DFT results

[HSE06+D3] tetragonal zinc dichloride (ZnCl2) [P4_2/nmc] (remark: with a line 70% as strong at 89 cm⁻¹): wavenumber of the most intense Raman band calculated with HSE06 = 255 cm-1